Calculated properties

SrMg2Au (Cmcm, orthorhombic) was studied in r2SCAN, where its volume of the conventional unit cell equals 419.2 Å³ and its number of formula units Z equals 4.

Within r2SCAN+rVV10, fcc yttrium dihydride is found to have a volume of the unit cell of 139.7 Å³ and a number of formula units Z of 4.

Mg2HgC3N6 (C2/m) was studied in r2SCAN, where its volume of the conventional unit cell (Z = 2) equals 284.5 Å³ and its volume per atom equals 11.85 Å³.

TiRh3 (Pm-3m, cubic) was studied in PBE, where its conventional cell volume equals 57.00 Å³, its number of atoms in the cell equals 4 and its volume per atom equals 14.25 Å³.

Within r2SCAN, half-Heusler ZrRuSb is found to have a cell volume V (12 atoms) of 251.9 Å³.

scandium oxybromide (Pmmn, orthorhombic) was studied in r2SCAN+rVV10, where its conventional cell volume (Z = 2) equals 120.8 Å³ and its volume per atom equals 20.14 Å³.

Fe3HgC (Pm-3m, cubic) was studied in MACE-MPA-0 (machine-learned potential), where its unit cell volume equals 58.95 Å³, its number of atoms in the cell equals 5 and its volume per atom equals 11.79 Å³.

Within r2SCAN, DyNiAl (P-62m, hexagonal) is found to have a volume of the unit cell (9 atoms) of 160.2 Å³ and a volume per atom of 17.80 Å³.

Within PBEsol, Nb3VCr2Co2 (I4mm, tetragonal) is found to have a cell volume of 215.7 Å³ and a number of atoms in the cell of 16.

ordered Ta0.5Nb0.5 (Cmme, orthorhombic) was studied in r2SCAN, where its volume of the conventional unit cell equals 144.3 Å³, its number of atoms in the cell equals 8 and its volume per atom equals 18.04 Å³.

Within PET-OMat-S (machine-learned potential), HfTiNb2N4 (P2/m, monoclinic) is found to have a unit cell volume of 86.95 Å³, a number of atoms in the cell of 8 and a volume per atom of 10.87 Å³.

Within HSE06, In4PAs3 (Pmm2, orthorhombic) is found to have a unit cell volume of 221.7 Å³ and a number of formula units Z of 1.

ScMg2Ag (Cmcm, orthorhombic) was studied in r2SCAN, where its cell volume V equals 339.5 Å³, its number of formula units Z equals 4 and its volume per atom equals 21.22 Å³.

Within r2SCAN, BeCO3 (Pna21) is found to have a cell volume of 201.4 Å³, a number of atoms in the cell of 20 and a volume per atom of 10.07 Å³.

EuRhIrSi2 (I-4m2, tetragonal) was studied in r2SCAN, where its conventional cell volume equals 170.8 Å³, its number of formula units Z equals 2 and its volume per atom equals 17.08 Å³.

Within r2SCAN+rVV10, BiSbTe2S (R3m, rhombohedral) is found to have a unit cell volume (hexagonal axes, Z = 3) of 464.1 Å³.

Within PBE, Rb6InAlO6 (Cm, monoclinic) is found to have a unit cell volume of 612.3 Å³ and a number of atoms in the cell of 28.

Within PBEsol, Na2HgGeS4 (Fmm2) is found to have a conventional cell volume (32 atoms) of 796.6 Å³.

Within rigid-ion Morse (force field), alpha-PbO2-type germania is found to have a unit-cell volume (Z = 4) of 112.2 Å³.

Within PBEsol, ScInGaAl3P6 (P3) is found to have a conventional cell volume of 264.1 Å³ and a number of formula units Z of 1.

TlBrO3 (R3m, rhombohedral) was studied in r2SCAN+rVV10, where its unit-cell volume (hexagonal axes) equals 254.5 Å³ and its number of formula units Z equals 3.

KCaBiI6 (P312, trigonal) was studied in vdW-DF-cx, where its cell volume equals 385.0 Å³, its number of formula units Z equals 1 and its volume per atom equals 42.78 Å³.

Zr2Sn3S4Se6 (P3m1, trigonal) was studied in PET-OMat-S+D3(BJ) (machine-learned potential), where its volume of the conventional unit cell (Z = 1) equals 361.1 Å³ and its volume per atom equals 24.07 Å³.

Within r2SCAN+rVV10, NaAg2IrBr8 (P-1, triclinic) is found to have a conventional cell volume (12 atoms) of 320.4 Å³.